Calculated properties

orthorhombic Sr2In2O5(100) grown on cubic AlAs(110) / r²SCAN+rVV10 with HSE06 band edges / valence band offset (film relative to the substrate) -1.39 eV / conduction band offset (film relative to the substrate) -1.07 eV
Au17Al12 (I-43m) / PBEsol / formation enthalpy -0.19 eV per atom
CaHf2N3 (Immm) / r2SCAN / hyperbolic window width 0.00 eV / average interband ε₂ between 800 and 2500 nm 6.1
orthorhombic Al12 Cr1 Fe1 (#38) / r2SCAN / magnetisation μ0M 0.025 T / spin polarization ratio at the Fermi level -17 %
monoclinic Mn1 Ni1 Zr8 (#12), (2,2) superlattice / MACE-MPA-0 (machine-learned potential) / cell volume per atom 20.5 A^3/atom
monoclinic Ga2 In2 La3 (#12) / r2SCAN / maximum ρλ over the transport axes 36.1 ×10⁻¹⁶ Ω m² / degree of spin polarization of the current 9 %
Ca2AgC (Cmcm) / r2SCAN / mass density 3.801 g/cm³ / mean nearest-neighbour (NN) spacing 2.613 Å / a-axis lattice constant 3.518 Å / unit-cell edge length b 19.69 Å / unit-cell parameter c 5.045 Å / average distance from C to its 6 nearest neighbors 2.559 Å
rhombohedral As2 Bi2 Sr1 (#166) / r²SCAN+rVV10 / density of states at the Fermi energy 0.30 per eV per atom
inverse spinel Mg2SnO4 (#74), Al_Mg defect, 4c site (0.25, 0.25, 0.25), most favorable growth conditions for this defect / r²SCAN with HSE06 band edges / formation energy with the Fermi level at midgap -0.64 eV
ScCo2Be2 (I4/mmm) / PBEsol / magnetic moment 0.00 μB/atom
tetragonal Fe1 Ir9 Ta2 (#123) / r2SCAN (remark: metallic, and in good metals electrons carry most of the heat) / B/G 1.67 / longitudinal sound velocity 5.41 km s⁻¹ / shear sound velocity 3.12 km s⁻¹ / average sound velocity 3.46 km s⁻¹ / θ_Debye 423 K / lower limit of lattice thermal conductivity 1.1 W/m·K
orthorhombic Hf6 In3 Mo1 Nb2 (#65) / AM05 (remark: doubtful: it includes the strain energy of another functional's geometry) / formation enthalpy -0.19 eV per atom
trigonal C1 F2 Sc2 (#164), 2D form, 2L / LDA / CBM depth below vacuum 4.45 eV
PoSe2 (P-3m1), temperature: 600, bands: hse06, carriers: electrons, doping: 19 / strained cells' levels (r²SCAN, without spin-orbit coupling) / electron deformation potential 5.2 eV
monoclinic Mg4 S6 Sn1 (#9) / r2SCAN / Sn 5s electron count per atom (filled states) 1.1 / normalized first moment of the occupied Sn 5s projected density of states about the VBM -8.24 eV / Sn 5p electron count per atom (filled states) 2.1 / S 3p electron count per atom (filled states) 5.1 / normalized first moment of the occupied S 3p projected density of states about the VBM -1.77 eV
monoclinic Eu1 Li1 O12 P4 (#15), at 300 kelvin / r2SCAN / cubic-to-harmonic force ratio in percent at classical thermal displacements 13 / four-phonon share of heat-carrying phonon scattering in per cent 14 / tunnelling contribution as a percentage of thermal conductivity 12
tetragonal Nb2 Pd1 V1 (#123) / r2SCAN / plasma energy 5.21 eV / root mean square (RMS) electron velocity on the Fermi surface 3.94 ×10⁵ m/s / product of electrical resistivity ρ and carrier mean free path λ 7.80 ×10⁻¹⁶ Ω m² / smallest principal plasma frequency 5.11 eV / largest principal plasma frequency 5.25 eV / resistivity–mean free path product along the best axis 7.50 ×10⁻¹⁶ Ω m²
TiTa3Nb (C2/m) / r2SCAN / elastic stiffness C44 45.9 GPa / elastic stiffness C55 44.1 GPa / elastic stiffness C66 49.6 GPa / elastic stiffness C35 -10.1 GPa
cubic Al1 Cu4 Sc1 (#216) / PET-MAD-S 1.6 (machine-learned potential) / formation enthalpy -0.31 eV per atom
orthorhombic Ag1 Al1 Sc3 (#63) / r2SCAN / plasma energy 2.72 eV / root mean square (RMS) electron velocity on the Fermi surface 2.89 ×10⁵ m/s / product of electrical resistivity ρ and carrier mean free path λ 21.9 ×10⁻¹⁶ Ω m² / smallest principal plasma frequency 1.83 eV / largest principal plasma frequency 3.07 eV / resistivity–mean free path product along the best axis 17.9 ×10⁻¹⁶ Ω m²
trigonal Er2 O2 S1 (#164) / r²SCAN shifted to the HSE06 gap (remark: 4f levels left out) / energy at which direct absorption first reaches 1 per micrometre 4.79 eV / calculated absorption threshold measured from the band-gap energy 0.63 eV / energy at which direct absorption first reaches 10 per micrometre 5.61 eV / direct absorption coefficient at 589 nm 0.00 per μm / ideal solar cell efficiency η (thickness L = 0.5 μm, direct absorption) 0.0 %
Ba3SiO5 (I4/mcm), Ba vacancy, site 8h at 0.18 0.68 0 / r²SCAN with HSE06 band edges (remark: further charges may be stable) / (−/2−) thermodynamic transition level above the valence band edge 1.20 eV / (−/2−) thermodynamic transition level below the conduction band edge 3.82 eV
orthorhombic Fe1 Ni2 (#71) / r2SCAN (remark: metallic, and in good metals electrons carry most of the heat) / B/G 2.38 / longitudinal sound velocity 6.02 km s⁻¹ / shear sound velocity 3.12 km s⁻¹ / average sound velocity 3.50 km s⁻¹ / θ_Debye 469 K / lower limit of lattice thermal conductivity 1.4 W/m·K
hexagonal O1 Sc3 Zn1 (#176) / r2SCAN / elastic stiffness C11 188 GPa / elastic stiffness C12 59.6 GPa / elastic stiffness C13 39.0 GPa / elastic stiffness C33 198 GPa / elastic stiffness C44 37.3 GPa